Computed values

Pd$_6$AuIn intermetallic (P-6m2, no. 187) | DFT-r2SCAN | interband imaginary permittivity ε″ at 0.5 eV: 71 | interband imaginary permittivity ε″ at 0.75 eV: 56 | interband imaginary permittivity ε″ at 1 eV: 41 | interband imaginary permittivity ε″ at 1.25 eV: 28 | interband imaginary permittivity ε″ at 1.5 eV: 22 | interband imaginary permittivity ε″ at 2 eV: 16
VCuAl$_2$ intermetallic (P4/mmm, no. 123) | DFT-r2SCAN | interband imaginary permittivity ε″ at 3 eV: 14 | interband imaginary permittivity ε″ at 5 eV: 12
Sr$_2$CaAu$_4$Zn$_3$ intermetallic (P-4m2, no. 115) | DFT-r2SCAN | interband imaginary permittivity ε″ at 3 eV: 4.7 | interband imaginary permittivity ε″ at 5 eV: 4.0
PdPtCu$_2$ intermetallic (P4/mmm, no. 123) | DFT-r2SCAN | interband imaginary permittivity ε″ at 0.5 eV: 34 | interband imaginary permittivity ε″ at 0.75 eV: 37 | interband imaginary permittivity ε″ at 1 eV: 33 | interband imaginary permittivity ε″ at 1.25 eV: 26 | interband imaginary permittivity ε″ at 1.5 eV: 22 | interband imaginary permittivity ε″ at 2 eV: 17
Ti2NbCu (P4/mmm) | DFT-r2SCAN | interband imaginary permittivity ε″ at 3 eV: 13 | interband imaginary permittivity ε″ at 5 eV: 9.2
lanthanum yttrium copper silicide (LaYCuSi$_3$) (Fmmm, no. 69) | DFT-r2SCAN | interband imaginary permittivity ε″ at 0.5 eV: 39 | interband imaginary permittivity ε″ at 0.75 eV: 13 | interband imaginary permittivity ε″ at 1 eV: 12 | interband imaginary permittivity ε″ at 1.25 eV: 20 | interband imaginary permittivity ε″ at 1.5 eV: 26 | interband imaginary permittivity ε″ at 2 eV: 20
CaPt$_2$In$_7$ intermetallic (I4/mmm, no. 139) | DFT-r2SCAN | interband imaginary permittivity ε″ at 0.5 eV: 101 | interband imaginary permittivity ε″ at 0.75 eV: 62 | interband imaginary permittivity ε″ at 1 eV: 39 | interband imaginary permittivity ε″ at 1.25 eV: 21 | interband imaginary permittivity ε″ at 1.5 eV: 14 | interband imaginary permittivity ε″ at 2 eV: 17
zircon-type EuCrO$_4$ | DFT-r2SCAN | interband imaginary permittivity ε″ at 3 eV: 1.2 | interband imaginary permittivity ε″ at 5 eV: 3.4
Pt$_7$Ag intermetallic (Fm-3m, no. 225) | DFT-r2SCAN | interband imaginary permittivity ε″ at 0.5 eV: 107 | interband imaginary permittivity ε″ at 0.75 eV: 68 | interband imaginary permittivity ε″ at 1 eV: 44 | interband imaginary permittivity ε″ at 1.25 eV: 29 | interband imaginary permittivity ε″ at 1.5 eV: 25 | interband imaginary permittivity ε″ at 2 eV: 18
PdAsS (Pmn2$_1$, no. 31) | DFT-r2SCAN | interband imaginary permittivity ε″ at 0.5 eV: 23 | interband imaginary permittivity ε″ at 0.75 eV: 31 | interband imaginary permittivity ε″ at 1 eV: 16 | interband imaginary permittivity ε″ at 1.25 eV: 14 | interband imaginary permittivity ε″ at 1.5 eV: 13 | interband imaginary permittivity ε″ at 2 eV: 12
PdCu$_2$Au$_2$Zn$_2$ intermetallic (C2/m, no. 12) | DFT-r2SCAN | interband imaginary permittivity ε″ at 3 eV: 8.0 | interband imaginary permittivity ε″ at 5 eV: 5.2
SrCu3Ag2 (P6/mmm) | DFT-r2SCAN | interband imaginary permittivity ε″ at 3 eV: 5.8 | interband imaginary permittivity ε″ at 5 eV: 3.1
Sn$_2$AsTe (R-3m, no. 166) | r2SCAN+rVV10 | interband imaginary permittivity ε″ at 0.5 eV: 25 | interband imaginary permittivity ε″ at 0.75 eV: 5.0 | interband imaginary permittivity ε″ at 1 eV: 3.8 | interband imaginary permittivity ε″ at 1.25 eV: 20 | interband imaginary permittivity ε″ at 1.5 eV: 57 | interband imaginary permittivity ε″ at 2 eV: 35
ScNiCuGa intermetallic (F-43m, no. 216) | DFT-r2SCAN | interband imaginary permittivity ε″ at 0.5 eV: 64 | interband imaginary permittivity ε″ at 0.75 eV: 34 | interband imaginary permittivity ε″ at 1 eV: 19 | interband imaginary permittivity ε″ at 1.25 eV: 33 | interband imaginary permittivity ε″ at 1.5 eV: 21 | interband imaginary permittivity ε″ at 2 eV: 15
Y$_2$HfPt$_2$ intermetallic (P4/mbm, no. 127) | DFT-r2SCAN | interband imaginary permittivity ε″ at 3 eV: 9.5 | interband imaginary permittivity ε″ at 5 eV: 8.8
EuMnBi2 (I4/mmm) | r2SCAN+rVV10 | interband imaginary permittivity ε″ at 0.5 eV: 75 | interband imaginary permittivity ε″ at 0.75 eV: 26 | interband imaginary permittivity ε″ at 1 eV: 16 | interband imaginary permittivity ε″ at 1.25 eV: 13 | interband imaginary permittivity ε″ at 1.5 eV: 12 | interband imaginary permittivity ε″ at 2 eV: 11